Ir₂Zn (Cm, monoclinic) / r2SCAN / E_form -0.12 eV atom⁻¹
Ti₃Nb/amorphous Al₂O₃ / r2SCAN with HSE06 band edges (remark: a learned potential made the glass; doubtful) / hole Schottky barrier 4.615 eV